DFT results

Q: What does rVV10 give for YBr3 (space group R-3, no. 148)?
A: The conventional cell volume (hexagonal axes) is 820.7 Å³ and the number of atoms in the cell is 24.

Q: What does r²SCAN give for HgPd2PtS4 (space group P21/c, no. 14)?
A: The cell volume V (Z = 2) is 318.2 Å³.

Q: What does r2SCAN-L give for Pt2Al3 (space group P63/mmc, no. 194)?
A: The unit cell volume is 171.0 Å³ and the number of formula units Z is 2.

Task: estimate the r²SCAN result for SrCaZn4 (space group F-43m).
Answer: volume of the unit cell (24 atoms) 502.6 Å³

Q: What does r²SCAN give for TmBe13 (space group Fm-3c, no. 226)?
A: The unit cell volume is 1040 Å³ and the number of formula units Z is 8.

Task: estimate the MACE-MPA-0 (machine-learned potential) result for In4Al2Sb2PN3 (space group Pm, no. 6).
Answer: unit cell volume 257.5 Å³ and number of formula units Z 1

Task: estimate the PET-MAD-S 1.6+D3(BJ) (machine-learned potential) result for ZB InP.
Answer: unit cell volume 202.8 Å³ and number of atoms in the cell 8

Task: estimate the PET-OMAD-S (machine-learned potential) result for ScAlN2 (space group P4/mmm, no. 123).
Answer: volume of the unit cell 39.66 Å³ and number of atoms in the cell 4

Task: estimate the PBEsol result for SrCaPCl (space group P3m1).
Answer: volume of the conventional unit cell 121.1 Å³, number of formula units Z 1 and volume per atom 30.28 Å³

Q: What does PBEsol give for GeSe2 (space group Pbcn, no. 60)?
A: The unit cell volume (12 atoms) is 272.4 Å³.

Task: estimate the rev-vdW-DF2 result for CoRuBr6 (space group C2/m) (remark: doubtful).
Answer: volume of the unit cell 402.6 Å³ and number of atoms in the cell 16

Q: What does PBE give for Cu2CoSnS4 (space group I-42m, no. 121)?
A: The volume of the unit cell is 314.4 Å³ and the number of formula units Z is 2.